KBaSeBr [P4/mmm] by rMS-RPBEl (remark: doubtful) -> orientationally averaged effective hole mass (harmonic average) 0.615 m_0